Computed values

According to r2SCAN meta-GGA, LuRuSi in P4/nmm has a unit cell volume (6 atoms) of 109.7 Å³ and a volume per atom of 18.29 Å³. According to r2SCAN meta-GGA, Ag3ZrO4 in C2/m has a unit cell volume (16 atoms) of 251.4 Å³. At the SevenNet-0 (machine-learned potential) level, YSc2InN4 in I4/mmm shows a unit cell volume (16 atoms) of 205.1 Å³. At the DFT (PBEsol) level, Pd3AuZn4 in P4/mmm shows a unit cell volume of 113.0 Å³, a number of formula units Z of 1 and a volume per atom of 14.12 Å³. At the r2SCAN meta-GGA level, ScHfN2 in R-3m shows a unit cell volume (hexagonal axes) of 137.6 Å³ and a number of formula units Z of 3. At the MACE-MPA-0 (machine-learned potential) level, L12 Ni3Fe in Pm-3m shows a unit cell volume of 44.64 Å³, a number of atoms in the cell of 4 and a volume per atom of 11.16 Å³. At the DFT (PBE) level, RbMnBi in P4/nmm shows a unit cell volume of 202.8 Å³, a number of atoms in the cell of 6 and a volume per atom of 33.80 Å³. According to PET-OMat-S (machine-learned potential), Sc2YGaN4 in Pmmm has a unit cell volume of 95.82 Å³ and a number of formula units Z of 1. At the r2SCAN+U level, VP2O7 in P2_1 shows a unit cell volume of 251.6 Å³ and a number of formula units Z of 2. At the r2SCAN meta-GGA level, BaSrPtGe in R3m shows a unit cell volume (hexagonal axes, 12 atoms) of 437.4 Å³ and a volume per atom of 36.45 Å³. According to PET-OMat-S (machine-learned potential), In3Ga2AlP6 in P-4m2 has a unit cell volume (12 atoms) of 282.1 Å³. At the MACE-MPA-0 (machine-learned potential) level, La4RuIr in Cmmm shows a unit cell volume (12 atoms) of 394.6 Å³. At the DFT (PBEsol) level, MgCdZnTe3 in Imm2 shows a unit cell volume (12 atoms) of 380.8 Å³. At the r2SCAN meta-GGA level, Y2Mn3NiGe4 in C222 (remark: doubtful: the cell isn't fully relaxed) shows a unit cell volume (20 atoms) of 338.2 Å³. According to HSE06 hybrid DFT, Ga4Sb3P in P-43m has a unit cell volume of 212.7 Å³ and a number of formula units Z of 1. At the r2SCAN meta-GGA level, Sc7Ge3S4 in I4/mmm shows a unit cell volume of 537.0 Å³, a number of formula units Z of 2 and a volume per atom of 19.18 Å³. According to DFT (PBE), YZrAs in P4/nmm has a unit cell volume of 134.7 Å³ and a number of formula units Z of 2. At the r2SCAN meta-GGA level, CsYNi4As4 in P4/mmm shows a unit cell volume (10 atoms) of 194.0 Å³. At the MACE-MPA-0+D3(BJ) (machine-learned potential) level, calcium metaplumbate in C2/m shows a unit cell volume of 307.6 Å³ and a number of formula units Z of 4. According to r2SCAN meta-GGA, copper indium selenide in I4_1/amd has a unit cell volume of 327.9 Å³, a number of atoms in the cell of 16 and a volume per atom of 20.50 Å³. At the r2SCAN meta-GGA level, K2SiH2F4 in C2/m shows a unit cell volume (Z = 2) of 236.0 Å³ and a volume per atom of 13.11 Å³. According to MACE-MPA-0 (machine-learned potential), YLuAl2O6 in P-3m1 has a unit cell volume (10 atoms) of 117.3 Å³ and a volume per atom of 11.73 Å³. According to DFT (PBEsol), CdCo2P2 in I4/mmm has a unit cell volume of 130.0 Å³ and a number of formula units Z of 2. According to r2SCAN+rVV10, KAgPdF6 in I-4 has a unit cell volume (Z = 2) of 288.5 Å³. According to r2SCAN+U+rVV10, Rb2MnCl6 in Fm-3m has a unit cell volume (36 atoms) of 930.2 Å³. According to r2SCAN meta-GGA, ordered Si0.5Ge0.5 in Pmma has a unit cell volume of 85.33 Å³ and a number of atoms in the cell of 4. At the r2SCAN meta-GGA level, B2O2S in P1 shows a unit cell volume (15 atoms) of 253.5 Å³. At the MACE-MPA-0 (machine-learned potential) level, AgH2AlCO5 in Imma shows a unit cell volume (40 atoms) of 426.1 Å³ and a volume per atom of 10.65 Å³. According to r2SCAN meta-GGA, ScTaIr4Si2 in Amm2 has a unit cell volume of 239.0 Å³, a number of atoms in the cell of 16 and a volume per atom of 14.94 Å³. According to PET-OMat-S (machine-learned potential), Hg4As2S in P4/mmm has a unit cell volume of 179.3 Å³ and a number of atoms in the cell of 7. According to PET-MAD-S 1.6 (machine-learned potential), LiPbN in P42/mmc has a unit cell volume (6 atoms) of 101.3 Å³. At the r2SCAN meta-GGA level, CrV2C in Cmcm shows a unit cell volume of 165.0 Å³ and a number of atoms in the cell of 16.